Formula, Space group, Method, Result
TiNbSi, Pnma, r²SCAN, mean Bader atomic volume of titanium 11.4 Å^3; mean Bader atomic volume of niobium 16.9 Å^3; mean Bader atomic volume of silicon 20.6 Å^3
SnZrSr2O6, No. 225, r²SCAN, mean Bader atomic volume of strontium 17.2 Å^3; mean Bader atomic volume of zirconium 9.6 Å^3; mean Bader atomic volume of tin 9.2 Å^3; mean Bader atomic volume of oxygen 14.2 Å^3